{"formula": "CsHgZn₃As₃", "sg": "No. 25", "xc": "r2SCAN", "volume of the unit cell (Z = 1) [Å³]": 197.5}